{"formula": "O6 Sb1 V2", "sg": "P4_2nm", "xc": "r2SCAN+U", "hole eff. mass (ab plane) [m₀]": 1.8}
{"formula": "Ba3 La2 Mo1 O9", "sg": "P-3m1", "xc": "DFT (r2SCAN)", "hole eff. mass (ab plane) [m₀]": 1.7, "c-axis hole effective mass [m₀]": 2.1}
{"formula": "Tl3La3US8", "sg": "R-3m", "xc": "r2SCAN+rVV10", "hole eff. mass (ab plane) [m₀]": 10, "c-axis hole effective mass [m₀]": 9.8}
{"formula": "F3 Sb1", "sg": "Pnma", "xc": "r2SCAN+rVV10", "b-axis hole mass m_h,b [m₀]": 5.0, "c-axis hole effective mass [m₀]": 6.1, "hole mass along the a-axis [m₀]": 9.7}
{"formula": "ordered Fr2K0.5Li0.5GaF6", "sg": "R-3m", "xc": "DFT (r2SCAN)", "hole eff. mass (ab plane) [m₀]": 23}
{"formula": "Co1 Cu2 Gd1 O7 Ra2", "sg": "Pmmm", "xc": "r2SCAN+U", "b-axis hole mass m_h,b [m₀]": 0.41, "hole mass along the a-axis [m₀]": 0.42}
{"formula": "Po2 Se1 Sr3", "sg": "P-3m1", "xc": "r2SCAN+rVV10", "hole eff. mass (ab plane) [m₀]": 0.50, "c-axis hole effective mass [m₀]": 1.1}
{"formula": "Hg1 I2 Sr1", "sg": "R-3m", "xc": "r2SCAN+rVV10", "hole eff. mass (ab plane) [m₀]": 1.6, "c-axis hole effective mass [m₀]": 0.33}
{"formula": "Ce2 Co1 K2 O6", "sg": "C2/m", "xc": "r2SCAN+U", "hole eff. mass (5° from a) [m₀]": 3.4, "valence-band hole effective mass at an angle of 5° to the reciprocal axis c* [m₀]": 18, "b-axis hole mass m_h,b [m₀]": 19}
{"formula": "AgSnBr3", "sg": "P21/m", "xc": "r2SCAN+rVV10", "b-axis hole mass m_h,b [m₀]": 1.2, "hole effective mass at 19° from the normal to the bc plane [m₀]": 2.2, "hole band mass in a direction inclined at 19° to [001] [m₀]": 3.8}
{"formula": "Ca1 Fe1 O14 P4 V1", "sg": "P1", "xc": "r2SCAN+U", "hole effective mass m_h* at 6° to the [111] axis [m₀]": 11, "hole effective mass at 27° from the normal to the bc plane [m₀]": 17}
{"formula": "Ba1 Co2 O7 Sn2", "sg": "C2/m", "xc": "r2SCAN+U", "hole band mass in a direction inclined at 13° to [001] [m₀]": 4.6, "b-axis hole mass m_h,b [m₀]": 8.4, "hole effective mass at 13° from the normal to the bc plane [m₀]": 16}